r2SCAN+rVV10 gives Cs3UNp2S6 (C2/m) a magnitude of the spin contribution to the uranium magnetic moment in the presence of SOC of 2.38 Bohr magnetons, a magnitude of the spin contribution to the neptunium magnetic moment in the presence of SOC of 3.51 Bohr magnetons and a net spin magnetic moment including spin–orbit interaction of 10.64 μB per formula unit.

DFT-r2SCAN gives SrRh2Zn3 (P6/mmm) a mean Bader atomic volume of strontium of 18.6 Å³, a mean Bader atomic volume of rhodium of 20.4 Å³ and a mean Bader atomic volume of zinc of 15.8 Å³.

HSE06 with spin-orbit coupling where it matters, at 300 K gives Ge6AsTe6Br3 (R3m) (carriers: electrons) a HSE06 electron DOS mass of 0.73 m0.

DFT-r2SCAN predicts that V2PdPt5 (Pbam) has a mean Bader charge on vanadium atoms of 1.39 e, a mean Bader charge on palladium atoms of -0.20 e and a mean Bader charge on platinum atoms of -0.51 e.

r2SCAN+rVV10 gives a fcc Cu(100)/rhombohedral B6P(10-11) stack, fit 2 a shortest distance across the interface of 2.13 Å and a dipole-induced potential shift at the interface of -1.24 eV.

DFT-r2SCAN gives Tl3Hf4Zr2N4 (P-6m2) a bulk modulus B0 of 147 GPa.

r2SCAN + spin-orbit coupling gives electron carriers in Y4C7 (P2_1/c) (remark: The undoped crystal's own electrons and holes change the coefficient by 10 μV/K or more up to 10¹⁹ per cm³ at 900 K, and the second set's often at heavier doping and lower temperature too. Those values hang on the gap, and on giving electrons and holes the same relaxation time. r2SCAN usually makes a gap too narrow. HSE06 gives these bands a gap of 1.19 eV) a S (300 K, doping 1e+18 cm⁻³) of -582 μV/K, a S (300 K, doping 1e+19 cm⁻³) of -385 μV/K, a S (300 K, doping 1e+20 cm⁻³) of -203 μV/K and a S (300 K, doping 1e+21 cm⁻³) of -62 μV/K.

r2SCAN+rVV10 gives HgTaS2 (R-3m) a Hg-5d N(EF) per eV per Hg atom of 0.004, a Ta-5d N(EF) per eV per Ta atom of 1.02 and a S-3p N(EF) per eV per S atom of 0.19.

PBEsol+DMFT gives Ca2MnRh3 (R-3m) a long-time d-shell moment in the paramagnet (maximum over sites) of 3.518 Bohr magnetons and a max. d-shell μ_inst of 3.677 Bohr magnetons.

PBEsol+SOC predicts that Sc4MoIr3 (I4/mmm) (remark: doubtful) has a maximum local spin moment of 0.440 Bohr magnetons.

As measured, In2S3 (I41/amd) has a cohesive energy of 3.45 eV per atom (heats of formation) and a density of 4.63 g/cm³. r2SCAN+rVV10 predicts that In2S3 (Cm) has a distance to the convex hull of 27 meV/atom, a cohesive energy per atom of 3.65 eV per atom and a mass per unit volume of 4.76 g/cm3.

r2SCAN + spin-orbit coupling predicts that CoRh2Se2 (Ibam) has an orbital moment μL of Co for spins parallel to the c axis of 0.053 Bohr magnetons and an orbital moment μL of Rh for spins parallel to the c axis of 0.005 Bohr magnetons.